DFT results

According to GGA-PBEsol, CsN3 (R-3m) has a cell volume (hexagonal axes) of 321.8 Å³ and a number of formula units Z of 3.

According to PET-OMat-S (machine-learned potential), Sc2Ni6B (Fm-3m) has a cell volume (Z = 4) of 432.4 Å³.

According to GGA-PBEsol, hcp rhodium metal (P6_3/mmc) (remark: doubtful) has a cell volume (2 atoms) of 27.09 Å³.

According to DFT-LDA, 3C-silicon carbide (F-43m) has a cell volume of 81.48 Å³ and a number of atoms in the cell of 8.